According to DD-PBE0, Ge2Sn3ZnO6 (space group P4mm) (at 0.5 GPa) has a calculated band gap of 1.37 eV. According to r²SCAN, cubic Al2CuTa3C (space group Fd-3m) has a 450 nm reflectance of 42 %, a 550 nm reflectance of 51 %, a 633 nm reflectance of 52 % and a 650 nm reflectance of 55 %. According to r²SCAN+D3(BJ)-ATM, monoclinic Sc3K3Te5Se (space group Cm) has a hole conductivity effective mass (directional harmonic mean) of 0.337 m_0. According to r²SCAN+rVV10 with HSE06 band edges, Ca vacancy in Ca5Ga2Sb6 (space group Pbam) (site 4g at 0.09 0.25 0, in the growth that favours it most) (remark: further charges may be stable) has a defect formation energy ΔH_D,q (q = -2, E_F = E_V) of 1.41 eV. At the r²SCAN level, triclinic Ag5AcS4 (space group P-1) shows a principal component of the electric field gradient at the actinium site of 13.4 ×10²¹ V/m² and an asymmetry parameter of the electric field gradient at Ac of 0.39. According to r²SCAN+rVV10, I-42d ZnSiAs2(100) on F-43m CuCl(100), fit 2 has an ideal work of separation of 1.01 J/m2, a minimum distance across the interface of 2.24 angstrom and an interface dipole of -0.32 eV. At the r²SCAN+rVV10 level, NdZn (110)/Gd2O3 (110) (remark: this method failed a lab check: work of separation) shows a work of separation W_sep of 1.84 J/m2. At the PET-OMat-S+D3(BJ) (machine-learned potential) level, rhombohedral GaIn3TeSe3 (space group R3m) shows a volume per atom of 29.4 A^3/atom.